Computed values

compound	space group	theory	lowest zone-centre optic mode frequency (negative when imaginary) [cm⁻¹]
Ba1 Ga3 Zn1	No. 107	HISS	78.85